Within r2SCAN meta-GGA, B2 nickel monoaluminide in Pm3̄m is found to have an unscreened Drude ħω_p of 7.29 eV, a lowest plasmon energy ħω_pl of 18.15 eV, an absorptance averaged over the solar spectrum in the opaque limit of 37 %, a luminous transmittance of a 10 nm thick film of 43 % and an average interband dielectric loss factor ε″ over the 800–2500 nm band of 2.4.
orthorhombic Ca₂YPt₃ in Cmmm was studied in r2SCAN meta-GGA, where its unscreened Drude ħω_p equals 5.43 eV, its smallest principal value of unscreened ħω_p equals 5.29 eV, its lowest plasmon energy ħω_pl equals 10.77 eV, its negative of the ratio of the real to the imaginary part of the permittivity at 633 nm equals 1.0, its absorptance averaged over the solar spectrum in the opaque limit equals 35 % and its luminous transmittance of a 10 nm thick film equals 37 %.
hexagonal Sc₆Sb₂P in P6̄2m was studied in r2SCAN meta-GGA, where its unscreened Drude ħω_p equals 1.87 eV, its smallest principal value of unscreened ħω_p equals 1.43 eV, its lowest plasmon energy ħω_pl equals 15.85 eV, its negative of the ratio of the real to the imaginary part of the permittivity at 633 nm equals 0.00, its absorptance averaged over the solar spectrum in the opaque limit equals 53 % and its luminous transmittance of a 10 nm thick film equals 40 %.
Within r2SCAN meta-GGA, orthorhombic Ca₆Ag₅Sn in Immm is found to have an unscreened Drude ħω_p of 4.09 eV, a smallest principal value of unscreened ħω_p of 3.83 eV, a lowest plasmon energy ħω_pl of 10.38 eV, a negative of the ratio of the real to the imaginary part of the permittivity at 633 nm of 0.93, an absorptance averaged over the solar spectrum in the opaque limit of 34 % and a luminous transmittance of a 10 nm thick film of 48 %.
Within r2SCAN+rVV10, Sn3As4 in C2/m is found to have an unscreened Drude ħω_p of 4.53 eV, a smallest principal value of unscreened ħω_p of 2.07 eV, a lowest plasmon energy ħω_pl of 15.72 eV, an absorptance averaged over the solar spectrum in the opaque limit of 44 %, a luminous transmittance of a 10 nm thick film of 22 % and an energy width ΔE of the hyperbolic window of 0.16 eV.
Within r2SCAN meta-GGA, rhombohedral LaGe₃ in R3̄m is found to have an unscreened Drude ħω_p of 5.19 eV, a smallest principal value of unscreened ħω_p of 4.14 eV, a lowest plasmon energy ħω_pl of 14.64 eV, a negative of the ratio of the real to the imaginary part of the permittivity at 633 nm of 0.37, an absorptance averaged over the solar spectrum in the opaque limit of 31 % and a luminous transmittance of a 10 nm thick film of 22 %.
Within r2SCAN meta-GGA, tetragonal TiNi₂Ru in P4/mmm is found to have an unscreened Drude ħω_p of 4.54 eV, a smallest principal value of unscreened ħω_p of 4.38 eV, a lowest plasmon energy ħω_pl of 11.85 eV, an absorptance averaged over the solar spectrum in the opaque limit of 36 %, a luminous transmittance of a 10 nm thick film of 9 % and an energy width ΔE of the hyperbolic window of 0.00 eV.
PdSn3 in Cmcm was studied in r2SCAN meta-GGA, where its unscreened Drude ħω_p equals 6.57 eV, its smallest principal value of unscreened ħω_p equals 6.29 eV, its lowest plasmon energy ħω_pl equals 13.73 eV, its negative of the ratio of the real to the imaginary part of the permittivity at 633 nm equals 0.78, its absorptance averaged over the solar spectrum in the opaque limit equals 24 % and its luminous transmittance of a 10 nm thick film equals 16 %.
tetragonal UCo₄B₄ in P4₂/nmc was studied in r2SCAN meta-GGA, where its unscreened Drude ħω_p equals 1.83 eV, its smallest principal value of unscreened ħω_p equals 1.43 eV, its lowest plasmon energy ħω_pl equals 18.80 eV, its absorptance averaged over the solar spectrum in the opaque limit equals 45 %, its luminous transmittance of a 10 nm thick film equals 19 % and its energy width ΔE of the hyperbolic window equals 0.00 eV.
Within r2SCAN meta-GGA, hexagonal LaYPd₄Al₂ in P6̄m2 is found to have an unscreened Drude ħω_p of 4.73 eV, a smallest principal value of unscreened ħω_p of 3.32 eV, a lowest plasmon energy ħω_pl of 12.09 eV, a negative of the ratio of the real to the imaginary part of the permittivity at 633 nm of 0.79, an absorptance averaged over the solar spectrum in the opaque limit of 37 % and a luminous transmittance of a 10 nm thick film of 52 %.
Within r2SCAN meta-GGA, orthorhombic Co₂RhAl₈ in Immm is found to have an unscreened Drude ħω_p of 3.94 eV, a smallest principal value of unscreened ħω_p of 3.36 eV, a lowest plasmon energy ħω_pl of 18.05 eV, an absorptance averaged over the solar spectrum in the opaque limit of 46 %, a luminous transmittance of a 10 nm thick film of 23 % and an energy width ΔE of the hyperbolic window of 0.00 eV.
orthorhombic Sr₃Rh₂Ga₉ in Immm was studied in r2SCAN meta-GGA, where its unscreened Drude ħω_p equals 3.36 eV, its smallest principal value of unscreened ħω_p equals 2.37 eV, its lowest plasmon energy ħω_pl equals 13.19 eV, its negative of the ratio of the real to the imaginary part of the permittivity at 633 nm equals 0.10, its absorptance averaged over the solar spectrum in the opaque limit equals 42 % and its luminous transmittance of a 10 nm thick film equals 25 %.